Calculated properties

With HISS, we obtain for intermetallic Fe3Pd4Co [I4/mmm] a computed Eg of 0.00 eV.

Calculations on Th5Ge4As [I4/m] with DFT-r2SCAN yield a C_abs/V of a small sphere in water (400–700 nm) of 12 μm²/μm³ and a C_abs/V of a small sphere in water (700–1350 nm) of 5.6 μm²/μm³.